| Formula | Space group | Case | Theory | Median free path (heat carriers) [nm] | Median speed (heat carriers) [km/s] | Median lifetime (heat carriers) [ps] |
|---|---|---|---|---|---|---|
| CaRuO<sub>4</sub> | P-1 | T = 600 K | r2SCAN | 5.1 | 2.7 | 1.7 |
| RuSiP<sub>3</sub>O<sub>11</sub> | R-3c | T = 600 K | r2SCAN | 23 | 3.4 | 7.4 |
| CuF3 | P6322 | at 300 K | r2SCAN | 41 | 3.0 | 12 |
| Mg<sub>2</sub>FeO<sub>4</sub> | Cmmm | T = 300 K | r²SCAN+U | 28 | 4.6 | 5.8 |
| Ba2ZnAsN | P21/m | at 300 K | r²SCAN+rVV10 | 25 | 1.9 | 12 |
| Li<sub>2</sub>Mg<sub>2</sub>Si<sub>4</sub>O<sub>11</sub> | P-1 | T = 300 K | r2SCAN | 23 | 4.1 | 5.0 |
| MgTiO<sub>3</sub> | P-1 | T = 600 K | r2SCAN | 21 | 3.7 | 5.1 |
| Ag2Mg2TeO6 | C2/m | at 600 K | r2SCAN | 28 | 3.6 | 11 |